Computed values

With DD-RSH-CAM, we obtain for a Li substitutional on Ca in orthorhombic dicalcium stannide (4c site (0.16, 0.25, 0.57)) a transition level above valence band (0/-1) of 0.00 eV and a transition level below conduction band (0/-1) of 0.33 eV.
Calculations on H vacancy in KH [Fm-3m] with r2SCAN with HSE06 band edges yield a transition level above valence band (+1/0) of 2.79 eV, a transition level below conduction band (+1/0) of 1.70 eV, a transition level above valence band (0/-1) of 4.38 eV and a transition level below conduction band (0/-1) of 0.12 eV.
Calculations on an Al substitutional on Mg in Mg2ZnO3 [P-3m1] with DD-RSH-CAM yield a transition level above valence band (+1/0) of 6.69 eV and a transition level below conduction band (+1/0) of 0.03 eV.
With r2SCAN with HSE06 band edges, we obtain for Ge vacancy in MgGeN2 [Cm] (site 2a at 0.75 0 0.27) (remark: further charges may be stable) a transition level above valence band (+2/+1) of 0.19 eV, a transition level below conduction band (+2/+1) of 2.57 eV, a transition level above valence band (+1/0) of 0.50 eV, a transition level below conduction band (+1/0) of 2.25 eV, a transition level above valence band (0/-1) of 1.83 eV and a transition level below conduction band (0/-1) of 0.93 eV.
With r2SCAN+rVV10 with HSE06 band edges, we obtain for an O interstitial in thulium oxyiodide [P4/nmm] (remark: further charges may be stable; 4f levels left out) a transition level above valence band (-1/-2) of 2.90 eV and a transition level below conduction band (-1/-2) of 1.37 eV.
Calculations on a Ba-on-Li antisite defect in LiBaAs [P-6m2] with r2SCAN+rVV10 with HSE06 band edges yield a transition level above valence band (+1/0) of 1.22 eV and a transition level below conduction band (+1/0) of 0.01 eV.
With r2SCAN with HSE06 band edges, we obtain for a Be substitutional on B in Tm3B5O12 [Pmna] (8i site at (0.2, 0.47, 0.15)) (remark: further charges may be stable; 4f levels left out) a transition level above valence band (0/-1) of 1.50 eV and a transition level below conduction band (0/-1) of 5.67 eV.
Calculations on a complex of a Na substitutional on Mg and a Li substitutional on Mg in magnesium oxide with DFT-HSE06 yield a transition level above valence band (0/-1) of 0.60 eV, a transition level below conduction band (0/-1) of 5.94 eV, a transition level above valence band (-1/-2) of 1.04 eV and a transition level below conduction band (-1/-2) of 5.50 eV.
With DFT-HSE06, we obtain for Mn on Mg's site in Mg3Al2Si3O12 [Ia-3d] a transition level above valence band (+2/+1) of 0.12 eV, a transition level below conduction band (+2/+1) of 6.94 eV, a transition level above valence band (+1/0) of 1.63 eV and a transition level below conduction band (+1/0) of 5.43 eV.
Calculations on a Cl substitutional on O in C16H12N2O8 [P-1] (2i site at (0.31, 0.17, 0.72)) with DFT-HSE06 yield a transition level above valence band (+1/0) of 0.94 eV and a transition level below conduction band (+1/0) of 2.30 eV.
With r2SCAN with HSE06 band edges, we obtain for a N substitutional on O in gallium niobate [C2/m] (4i site at (0.36, 0, 0.3)) a transition level above valence band (+1/0) of 1.27 eV, a transition level below conduction band (+1/0) of 3.85 eV, a transition level above valence band (0/-1) of 2.20 eV and a transition level below conduction band (0/-1) of 2.92 eV.
With DFT-HSE06, we obtain for a Sm interstitial in rhombohedral samarium oxyfluoride (remark: 4f levels left out) a transition level above valence band (+3/+2) of 3.79 eV, a transition level below conduction band (+3/+2) of 2.45 eV, a transition level above valence band (+2/+1) of 4.15 eV, a transition level below conduction band (+2/+1) of 2.09 eV, a transition level above valence band (+1/0) of 5.14 eV and a transition level below conduction band (+1/0) of 1.10 eV.
Calculations on Ge on Mg's site in MgGeO3 [Pbca] (site 8c at 0.15 0.12 0.16) with r2SCAN with HSE06 band edges (remark: further charges may be stable) yield a transition level above valence band (+2/0) of 3.58 eV and a transition level below conduction band (+2/0) of 1.42 eV.
With r2SCAN with HSE06 band edges, we obtain for an Er-on-Sn antisite defect in Er3CuSnS7 [P6_3] (remark: further charges may be stable; 4f levels left out) a transition level above valence band (0/-1) of 0.42 eV and a transition level below conduction band (0/-1) of 2.06 eV.
With r2SCAN+rVV10 with HSE06 band edges, we obtain for a Tm substitutional on Mg in NH4MgPO4·6H2O [Pmn2_1] (remark: 4f levels left out) a transition level above valence band (+1/-1) of 4.94 eV and a transition level below conduction band (+1/-1) of 1.78 eV.
With r2SCAN with HSE06 band edges, we obtain for O vacancy in CaZn(CO3)2 [R-3] a transition level above valence band (+2/+1) of 2.32 eV, a transition level below conduction band (+2/+1) of 3.86 eV, a transition level above valence band (+1/0) of 2.40 eV, a transition level below conduction band (+1/0) of 3.78 eV, a transition level above valence band (0/-1) of 5.02 eV and a transition level below conduction band (0/-1) of 1.16 eV.
Calculations on a N substitutional on O in tin(II) oxysulfate [P-42_1c] (8e Wyckoff site, (x, y, z) = (0.17, 0.19, 0.65)) with DFT-HSE06 yield a transition level above valence band (+1/-1) of 1.16 eV and a transition level below conduction band (+1/-1) of 3.43 eV.
With DFT-HSE06, we obtain for a vacant S site in ordered GeSe0.5S0.5 [P2_1/m] a transition level above valence band (+2/0) of 0.55 eV and a transition level below conduction band (+2/0) of 0.99 eV.
Calculations on a complex of a Si substitutional on Ga and a N substitutional on O in monoclinic gallium oxide with DFT-r2SCAN yield a transition level above valence band (+2/+1) of -0.12 eV and a transition level above valence band (+1/0) of 1.16 eV.
With DFT-HSE06, we obtain for a vacant O site in ordered Hf0.5Zr0.5O2 [P-4m2] (at (x, y, z) = (0, 0.5, 0.2), Wyckoff 2g) (remark: further charges may be stable) a transition level above valence band (+2/0) of 4.67 eV and a transition level below conduction band (+2/0) of 1.29 eV.
Calculations on a vacant O site in strontium orthogermanate [Pna2_1] (site 4a: 0.25 0.51 0.36) with DD-RSH-CAM (remark: further charges may be stable) yield a transition level above valence band (+2/0) of 4.53 eV and a transition level below conduction band (+2/0) of 2.86 eV.
Calculations on S on F's site in Pr5Si2O8(SeO3)3F [P-1] with r2SCAN with HSE06 band edges (remark: further charges may be stable; 4f levels left out) yield a transition level above valence band (+3/+2) of 1.57 eV, a transition level below conduction band (+3/+2) of 4.02 eV, a transition level above valence band (+2/+1) of 1.78 eV, a transition level below conduction band (+2/+1) of 3.80 eV, a transition level above valence band (+1/-1) of 2.34 eV and a transition level below conduction band (+1/-1) of 3.25 eV.
Calculations on a vacant Ba site in Ba2ZnN2 [I4/mmm] with DFT-HSE06 (remark: further charges may be stable) yield a transition level above valence band (+2/-2) of 0.76 eV and a transition level below conduction band (+2/-2) of 0.51 eV.
Calculations on S vacancy in BiGa2S4 [P4/nnc] with DD-RSH-CAM yield a transition level above valence band (+2/0) of 1.69 eV, a transition level below conduction band (+2/0) of 1.97 eV, a transition level above valence band (0/-2) of 2.60 eV and a transition level below conduction band (0/-2) of 1.07 eV.
With DFT-HSE06, we obtain for a Li substitutional on Hg in Cu2HgGeSeS3 [Cm] a transition level above valence band (0/-1) of 0.04 eV and a transition level below conduction band (0/-1) of 0.90 eV.
Calculations on a vacant Au site in BaAu2P4 [Fddd] with DFT-HSE06 yield a transition level above valence band (0/-1) of 0.00 eV and a transition level below conduction band (0/-1) of 0.69 eV.
Calculations on a P substitutional on Si in δ′-strontium metasilicate [P2_1/c] (4e Wyckoff site, (x, y, z) = (0.45, 0.65, 0.12)) with DD-RSH-CAM yield a transition level above valence band (+1/-1) of 6.62 eV and a transition level below conduction band (+1/-1) of 2.14 eV.
Calculations on a Zr-on-Te antisite defect in CaZr2TeO8 [Cmmm] with DD-RSH-CAM (remark: further charges may be stable) yield a transition level above valence band (-1/-2) of 2.23 eV and a transition level below conduction band (-1/-2) of 3.23 eV.
With r2SCAN with HSE06 band edges, we obtain for a Mn substitutional on Li in Li2TaNbO6 [R3] (site 3a: 0 0 0) (remark: further charges may be stable) a transition level above valence band (+4/+3) of 0.61 eV, a transition level below conduction band (+4/+3) of 4.49 eV, a transition level above valence band (+3/+2) of 2.70 eV, a transition level below conduction band (+3/+2) of 2.40 eV, a transition level above valence band (+2/+1) of 2.90 eV and a transition level below conduction band (+2/+1) of 2.20 eV.
Calculations on a Ta substitutional on U in δ-uranium trioxide with DFT-HSE06 (remark: The perfect crystal gains by a distortion that a defect or a carrier set off in another calculation, so it is probably unstable at 0 K, and these numbers are for the undistorted form) yield a transition level above valence band (0/-1) of 2.13 eV and a transition level below conduction band (0/-1) of 1.11 eV.
Calculations on a Mg substitutional on Na in NaLaGa4S8 [Fddd] with r2SCAN with HSE06 band edges yield a transition level above valence band (+1/0) of 3.13 eV and a transition level below conduction band (+1/0) of 0.10 eV.
With r2SCAN with HSE06 band edges, we obtain for a Li-on-Ga antisite defect in K2LiGaF6 [Fm-3m] (remark: further charges may be stable) a transition level above valence band (-1/-2) of 4.25 eV and a transition level below conduction band (-1/-2) of 4.78 eV.